With PBE, we obtain for Pb3Si in No. 186 a cell volume V of 296.8 Å³ and a number of atoms in the cell of 8.

Calculations on Cu3Au-type PtCu3 with PBEsol yield a conventional cell volume of 49.32 Å³ and a number of formula units Z of 1.

Calculations on ReB4 in P63/mmc with rVV10 yield a unit cell volume (Z = 2) of 81.80 Å³ and a volume per atom of 8.180 Å³.

With r2SCAN, we obtain for NbNi6Al in P63/mmc a cell volume of 183.4 Å³, a number of atoms in the cell of 16 and a volume per atom of 11.46 Å³.

Calculations on Cu4SiGeTe6 in No. 8 with PET-MAD-S 1.6 (machine-learned potential) yield a unit cell volume of 636.0 Å³ and a number of formula units Z of 2.

Calculations on TaNiP in No. 62 with PBE yield a unit cell volume (Z = 4) of 155.6 Å³.

With PET-MAD-S 1.6 (machine-learned potential), we obtain for wurtzite GaN a cell volume V (4 atoms) of 45.48 Å³.

Calculations on NaSiO(OH)3 in No. 148 with r²SCAN+rVV10 yield a unit cell volume (hexagonal axes, 54 atoms) of 521.1 Å³.

With r²SCAN+rVV10, we obtain for LaGe in Cmcm a cell volume (Z = 4) of 213.5 Å³.

With r2SCAN, we obtain for Y2ScCu3Al3 in No. 38 a cell volume V (Z = 2) of 328.0 Å³ and a volume per atom of 18.22 Å³.

Calculations on MgInAlS4 in I-4 with r2SCAN yield a cell volume (14 atoms) of 329.8 Å³ and a volume per atom of 23.56 Å³.

Calculations on PbHgF4 in R-3m with r2SCAN yield a conventional cell volume (hexagonal axes) of 282.1 Å³ and a number of atoms in the cell of 18.

With LDA, we obtain for Ge2SSe in Pmn21 (remark: doubtful: it relaxed to a cell whose proportions differ from the given one's by over 8%) a cell volume V of 160.6 Å³ and a number of formula units Z of 2.

With r2SCAN, we obtain for Ga6AlSn in No. 123 a conventional cell volume (Z = 1) of 151.8 Å³.

Calculations on SrH2PbO2Br2 in Cm with HSE06 yield a conventional cell volume (Z = 2) of 319.3 Å³.

Calculations on LaPt4Al in No. 65 with r2SCAN yield a unit cell volume of 219.8 Å³ and a number of formula units Z of 2.

With MS-PBEl, we obtain for Au6CdBi in Pmm2 a unit cell volume (8 atoms) of 151.3 Å³.

With PBEsol, we obtain for CuPt-ordered InAlP2 a unit cell volume (hexagonal axes) of 273.8 Å³, a number of formula units Z of 3 and a volume per atom of 22.81 Å³.

Calculations on BaGaGeSb3 in No. 11 with PET-OMat-S (machine-learned potential) yield a unit cell volume of 381.7 Å³, a number of formula units Z of 2 and a volume per atom of 31.81 Å³.

Calculations on wurtzite BAs in P63mc with PET-OMat-S+D3(BJ) (machine-learned potential) yield a unit-cell volume of 54.56 Å³ and a number of atoms in the cell of 4.

With SevenNet-0 (machine-learned potential), we obtain for SrNiSn2 in P21/m a unit-cell volume of 199.4 Å³ and a number of atoms in the cell of 8.

With rev-vdW-DF2, we obtain for InBN2 in No. 12 a cell volume V (16 atoms) of 178.9 Å³ and a volume per atom of 11.18 Å³.

With PBE, we obtain for LiBaBi in No. 187 a unit cell volume of 102.7 Å³ and a number of formula units Z of 1.

Calculations on Hf3Ta2CrN6 in P3m1 with SOGGA yield a cell volume V (12 atoms) of 126.0 Å³.